{"formula": "LiN₂Ta", "sg": "I-42d", "xc": "vdW-DF-C09", "unit cell volume [Å³]": 208.3, "number of formula units Z": 4}